Calculated properties

r2SCAN meta-GGA gives Tm5(BO3)2F9 (C2/c) an electron effective mass m_n* (density of states) of 0.90 m₀, an effective density of states in the conduction band at 300 K of 2.1e+19 per cm³, an energy distance from the lowest conduction band to the next of 0.43 eV, a hole effective mass m_h* of 6.6 m₀, a density of states effective mass of holes of 12 m₀ and an effective DOS N_v (T = 300 K) of 1e+21 per cm³.

r2SCAN meta-GGA predicts that Pu2Te4O11Cl2 (P-1) has an electron effective mass m_n* (density of states) of 11 m₀, an effective density of states in the conduction band at 300 K of 9.5e+20 per cm³, a spacing of the two lowest conduction bands in the spin channel of the CBM of 0.00 eV, an E_CBM(opposite spin) − E_CBM of 0.97 eV, a hole effective mass m_h* of 6.6 m₀ and a density of states effective mass of holes of 3.4 m₀.

r2SCAN meta-GGA gives LuBiO4 (P2/c) an electron effective mass m_n* (density of states) of 0.32 m₀, an effective density of states in the conduction band at 300 K of 4.6e+18 per cm³, an energy distance from the lowest conduction band to the next of 1.74 eV, a hole effective mass m_h* of 2.9 m₀, a density of states effective mass of holes of 5.3 m₀ and an effective DOS N_v (T = 300 K) of 3.1e+20 per cm³.

r2SCAN+rVV10 gives CaGa2Te4 (I-4) an electron effective mass m_n* (density of states) of 0.45 m₀, an effective density of states in the conduction band at 300 K of 7.6e+18 per cm³, an energy distance from the lowest conduction band to the next of 0.21 eV, a hole effective mass m_h* of 1.8 m₀, a density of states effective mass of holes of 5.8 m₀ and an effective DOS N_v (T = 300 K) of 3.5e+20 per cm³.

r2SCAN+rVV10 predicts that YSc2In3Se6 (C2/m) has an electron effective mass m_n* (density of states) of 2.2 m₀, an effective density of states in the conduction band at 300 K of 8.4e+19 per cm³, an energy distance from the lowest conduction band to the next of 0.03 eV, a hole effective mass m_h* of 0.22 m₀, a density of states effective mass of holes of 0.26 m₀ and an effective DOS N_v (T = 300 K) of 3.3e+18 per cm³.

r2SCAN+rVV10 predicts that NaLiPuCl5 (C2/c) has an electron effective mass m_n* (density of states) of 9.9 m₀, an effective density of states in the conduction band at 300 K of 7.8e+20 per cm³, a spacing of the two lowest conduction bands in the spin channel of the CBM of 0.00 eV, an E_CBM(opposite spin) − E_CBM of 1.60 eV, a density of states effective mass of holes of 28 m₀ and an effective DOS N_v (T = 300 K) of 3.7e+21 per cm³.

r2SCAN+rVV10 predicts that ordered Ba0.5Ca2.5As2 (C2/m) has an electron effective mass m_n* (density of states) of 1.4 m₀, an effective density of states in the conduction band at 300 K of 4.1e+19 per cm³, an energy distance from the lowest conduction band to the next of 0.11 eV, a hole effective mass m_h* of 0.88 m₀, a density of states effective mass of holes of 1.2 m₀ and an effective DOS N_v (T = 300 K) of 3.2e+19 per cm³.

r2SCAN meta-GGA predicts that AgTiF5 (C2/c) has an electron effective mass m_n* (density of states) of 7.8 m₀, an effective density of states in the conduction band at 300 K of 5.5e+20 per cm³, an energy distance from the lowest conduction band to the next of 0.11 eV, a hole effective mass m_h* of 3.2 m₀, a density of states effective mass of holes of 7.3 m₀ and an effective DOS N_v (T = 300 K) of 4.9e+20 per cm³.

r2SCAN+rVV10 gives CH5O3P (P21/c) an electron effective mass m_n* (density of states) of 0.54 m₀, an effective density of states in the conduction band at 300 K of 1e+19 per cm³, an energy distance from the lowest conduction band to the next of 0.67 eV, a hole effective mass m_h* of 16 m₀, a density of states effective mass of holes of 10 m₀ and an effective DOS N_v (T = 300 K) of 8e+20 per cm³.

r2SCAN+U predicts that K2Fe(SO4)2·6H2O (P2_1/c) has an electron effective mass m_n* (density of states) of 11 m₀, an effective density of states in the conduction band at 300 K of 9.5e+20 per cm³, a spacing of the two lowest conduction bands in the spin channel of the CBM of 0.00 eV, an E_CBM(opposite spin) − E_CBM of 0.01 eV, a density of states effective mass of holes of 23 m₀ and an effective DOS N_v (T = 300 K) of 2.8e+21 per cm³.

r2SCAN meta-GGA gives LaWO4F (C2/m) an electron effective mass m_n* (density of states) of 1.5 m₀, an effective density of states in the conduction band at 300 K of 4.5e+19 per cm³, an energy distance from the lowest conduction band to the next of 0.23 eV, a hole effective mass m_h* of 22 m₀, a density of states effective mass of holes of 15 m₀ and an effective DOS N_v (T = 300 K) of 1.4e+21 per cm³.

r2SCAN+rVV10 gives C36H20N10O10Pb2 (P-1) an electron effective mass m_n* (density of states) of 4.6 m₀, an effective density of states in the conduction band at 300 K of 2.4e+20 per cm³, an energy distance from the lowest conduction band to the next of 0.02 eV, a hole effective mass m_h* of 10 m₀, a density of states effective mass of holes of 7.7 m₀ and an effective DOS N_v (T = 300 K) of 5.3e+20 per cm³.

r2SCAN+U+rVV10 gives ZrVI6 (P-31m) an electron effective mass m_n* (density of states) of 3.9 m₀, an effective density of states in the conduction band at 300 K of 2e+20 per cm³, a spacing of the two lowest conduction bands in the spin channel of the CBM of 0.15 eV, a hole effective mass m_h* of 7.3 m₀, a density of states effective mass of holes of 13 m₀ and an effective DOS N_v (T = 300 K) of 1.2e+21 per cm³.

r2SCAN meta-GGA predicts that BaCaHg2F8 (I-4m2) has an electron effective mass m_n* (density of states) of 0.56 m₀, an effective density of states in the conduction band at 300 K of 1e+19 per cm³, an energy distance from the lowest conduction band to the next of 2.41 eV, a hole effective mass m_h* of 6.4 m₀, a density of states effective mass of holes of 8.3 m₀ and an effective DOS N_v (T = 300 K) of 6e+20 per cm³.

r2SCAN meta-GGA predicts that CaLaAgS3 (Pnma) has an electron effective mass m_n* (density of states) of 2.6 m₀, an effective density of states in the conduction band at 300 K of 1.1e+20 per cm³, an energy distance from the lowest conduction band to the next of 0.00 eV, a hole effective mass m_h* of 0.85 m₀, a density of states effective mass of holes of 0.85 m₀ and an effective DOS N_v (T = 300 K) of 2e+19 per cm³.

r2SCAN+rVV10 gives C6H4CuNO2 (Fdd2) an electron effective mass m_n* (density of states) of 2.4 m₀, an effective density of states in the conduction band at 300 K of 9.6e+19 per cm³, an energy distance from the lowest conduction band to the next of 0.00 eV, a hole effective mass m_h* of 4.9 m₀, a density of states effective mass of holes of 6.2 m₀ and an effective DOS N_v (T = 300 K) of 3.8e+20 per cm³.